Simulation summary

We ran HSE06 hybrid DFT on In2CuAuSe4 (I-4) and found that its volume of the unit cell is 418.7 Å³, its number of atoms in the cell is 16 and its volume per atom is 26.17 Å³.
We ran r2SCAN+D3(BJ) on TiSn2S2Te4 (C2/m) and found that its volume of the conventional unit cell is 503.1 Å³ and its number of formula units Z is 2.